DFT results

With DFT (r2SCAN), we obtain for potassium metaarsenate (KAsO$_{3}$) [#2] a magnetic moment of 0.00 μB/formula unit.
With DFT (r2SCAN), we obtain for Eu$_{3}$Pt$_{2}$ [#148] a magnetic moment of 21.31 μB/formula unit.
With DFT (r2SCAN), we obtain for Ba$_{3}$TiN$_{3}$ [#176] (remark: the magnetic order is undecided) a magnetic moment of 0.54 μB/formula unit.
With HSEsol, we obtain for CsSr$_{2}$I$_{5}$ [#63] a magnetic moment of 0.00 μB/formula unit.
Calculations on Ca$_{2}$Pt$_{9}$Ga$_{8}$ [#166] with DFT (r2SCAN) yield a magnetic moment of 0.00 μB/formula unit.
With DFT (r2SCAN), we obtain for Cr$_{3}$SnC$_{6}$SbTe$_{2}$ [#156] (remark: the magnetic order is undecided) a magnetic moment of 2.96 μB/formula unit.
With HISS, we obtain for CaCoF$_{4}$ [#88] (remark: other calculations of this phase find no net moment) a magnetic moment of 3.0 μB/formula unit.
Calculations on FeVSb$_{2}$O$_{8}$ [#3] with r2SCAN+U (remark: the magnetic order is undecided) yield a magnetic moment of 3.0 μB/formula unit.
With DFT (r2SCAN), we obtain for fluorite neptunium(IV) oxide a magnetic moment of 3.0 μB/formula unit.
Calculations on Ca$_{2}$MnZnO$_{2}$SeS [#156] with DFT (r2SCAN) (remark: another spin order may be lower) yield a magnetic moment of 5.00 μB/formula unit.
Calculations on HgBe$_{12}$S$_{13}$ [#146] with DFT (r2SCAN) yield a magnetic moment of 0.00 μB/formula unit.
With r2SCAN+rVV10, we obtain for VIBr$_{2}$ [#40] (remark: the magnetic order is undecided) a magnetic moment of 2.0 μB/formula unit.
Calculations on PuPd [#62] with DFT (r2SCAN) yield a magnetic moment of 5.6 μB/formula unit.
Calculations on Y$_{2}$Co$_{3}$Ru$_{3}$B$_{4}$ [#10] with DFT (r2SCAN) yield a magnetic moment of 0.99 μB/formula unit.
With DFT (PBEsol), we obtain for Mn5S6 [P-31c] (remark: not the ground state) a magnetic moment of 10.2 μB/formula unit.
With r2SCAN+D3, we obtain for titanium(III) oxychloride (TiOCl) [#59] (remark: in its own antiferromagnetic order) a magnetic moment of 0.00 μB/formula unit.
Calculations on TiTaCN [#160] with DFT (r2SCAN) yield a magnetic moment of 0.00 μB/formula unit.
Calculations on HfV$_{4}$O$_{6}$ [#12] with r2SCAN+U yield a magnetic moment of 0.00 μB/formula unit.
With B3LYP, we obtain for alpha-manganese(II) sulfate (remark: in its own antiferromagnetic order) a magnetic moment of 0.00 μB/formula unit.
With WC, we obtain for L12 CrPt3 [Pm-3m] a magnetic moment of 2.63 μB/formula unit.
With r2SCAN+U, we obtain for Mg$_{2}$Co$_{3}$O$_{8}$ [#2] a magnetic moment of 0.00 μB/formula unit.
With DFT (r2SCAN), we obtain for Cd2Ge3O8 [C2/m] a magnetic moment of 0.00 μB/formula unit.
With DFT (r2SCAN), we obtain for TlFe2S3 [P21/m] a magnetic moment of 0.00 μB/formula unit.
With r2SCAN+rVV10, we obtain for Rb3Ce2BiTe6 [C2/m] a magnetic moment of 2.00 μB/formula unit.
With HISS, we obtain for double perovskite La$_{2}$CoPtO$_{6}$ (remark: other calculations of this phase find no net moment) a magnetic moment of 3.0 μB/formula unit.
With DFT (r2SCAN), we obtain for Th$_{2}$Pt$_{2}$In [#71] a magnetic moment of 0.00 μB/formula unit.
Calculations on Li$_{8}$TlPb$_{2}$BiO$_{12}$ [#3] with DFT (r2SCAN) yield a magnetic moment of 0.00 μB/formula unit.
Calculations on BiSbBr2F4 [P1] with r2SCAN+rVV10 yield a magnetic moment of 0.00 μB/formula unit.
With DFT (r2SCAN), we obtain for MoAlB$_{4}$ [#164] a magnetic moment of 0.00 μB/formula unit.
Calculations on Co$_{3}$Ni [#221] with DFT (r2SCAN) yield a magnetic moment of 6.27 μB/formula unit.
Calculations on LaGaWO$_{6}$ [#14] with DFT (r2SCAN) yield a magnetic moment of 0.00 μB/formula unit.
With hybrid DFT (HSE06), we obtain for La$_{2}$TaO$_{4}$(PO$_{4}$) [#4] a magnetic moment of 0.00 μB/formula unit.